First-principles data

## HgZnSe₂ in Pmn2₁, n-type carriers
HSE06 with spin–orbit coupling results
peak thermoelectric power factor per relaxation time at room temperature: 1.1 ×10¹⁰ W/(m K² s)
peak thermoelectric power factor per relaxation time at 600 K: 3.0 ×10¹⁰ W/(m K² s)
peak thermoelectric power factor per relaxation time at 900 K: 5.5 ×10¹⁰ W/(m K² s)

## Rb₂TiP₂ in Ibam, for T = 300 K
r2SCAN+rVV10 results
third-order force as a percentage of the second-order force for classical thermal displacements: 20
percent of heat-carrying phonon scattering due to four-phonon processes: 12
percentage of κ_lat carried by phonon coherences: 8